{"compound": "Zr3Co2RhGa3", "space_group": "P-62m, no. 189", "method": "r2SCAN meta-GGA", "reflectance (λ = 450 nm) [%]": 54, "reflectance (λ = 550 nm) [%]": 55, "reflectance (λ = 633 nm) [%]": 55, "reflectance (λ = 650 nm) [%]": 54}